Crystal, Space group, Theory, Result
zinc-blende ZnO, -, HISS, unit-cell volume (8 atoms) 93.54 Å³
hexagonal GaPaRu2, "P63/mmc, no. 194", r²SCAN, unit-cell volume 139.1 Å³; number of atoms in the cell 8
monoclinic aluminum monotelluride (AlTe), "C2/m, no. 12", r²SCAN+rVV10, unit-cell volume (Z = 4) 270.2 Å³; volume per atom 33.78 Å³
Y5GaSe5, C2/m, r²SCAN, unit-cell volume 585.9 Å³; number of atoms in the cell 22
rhombohedral In3O6Ti, "R3, no. 146", GGA-PBEsol, unit-cell volume (hexagonal axes) 368.1 Å³; number of atoms in the cell 30
Sn3PtS3Se5, P3m1, r²SCAN+rVV10, unit-cell volume 286.4 Å³; number of atoms in the cell 12
TiIr2Ni, I-4m2, r²SCAN, unit-cell volume 108.4 Å³; number of formula units Z 2
AlBAs2, R3m, BEEF-vdW, unit-cell volume (hexagonal axes) 450.8 Å³; number of atoms in the cell 24
monoclinic Br2Cl11P, "C2, no. 5", r²SCAN+D3, unit-cell volume (28 atoms) 868.8 Å³
RuCu2Ag, F-43m, PET-OMat-S (machine-learned potential), unit-cell volume 225.8 Å³; number of atoms in the cell 16
Sc2PdAl8, P4/mmm, r²SCAN, unit-cell volume (11 atoms) 187.9 Å³; volume per atom 17.08 Å³
Li2TiF6, P-31m, r²SCAN+rVV10, unit-cell volume 88.92 Å³; number of atoms in the cell 9
spinel zinc indate, "Fd-3m, no. 227", HSE06, unit-cell volume 710.6 Å³; number of atoms in the cell 56; volume per atom 12.69 Å³
Y6FeBi2, P-62m, AM05, unit-cell volume 243.1 Å³; number of atoms in the cell 9
HfZr2Zn3, P4/mmm, GGA-PBEsol, unit-cell volume 105.9 Å³; number of formula units Z 1
trigonal AlPSSi, "P3m1, no. 156", r²SCAN+D3(BJ), unit-cell volume (4 atoms) 84.83 Å³
orthorhombic B6Mo5, "Cmmm, no. 65", SevenNet-0 (machine-learned potential), unit-cell volume (22 atoms) 222.0 Å³; volume per atom 10.09 Å³
monoclinic Fe5Ge5Li3Ta3W2, "C2, no. 5", r²SCAN+rVV10, unit-cell volume (36 atoms) 472.0 Å³
cubic Al6CuRh, "Fm-3m, no. 225", r²SCAN, unit-cell volume (Z = 4) 463.3 Å³
YBC, C2/m, r²SCAN, unit-cell volume (Z = 4) 169.1 Å³
orthorhombic F7KY2, "Cmmm, no. 65", MS-PBEl, unit-cell volume 353.1 Å³; number of formula units Z 2
tetragonal AgLa5Ni2, "I4/mcm, no. 140", r²SCAN, unit-cell volume 879.7 Å³; number of atoms in the cell 32
tetragonal Ge2PdRhSr, "I-4m2, no. 119", MS-B86bl, unit-cell volume (10 atoms) 195.8 Å³
tetragonal Ga2NiRh4Sc, "P4/mmm, no. 123", r²SCAN, unit-cell volume 110.8 Å³; number of atoms in the cell 8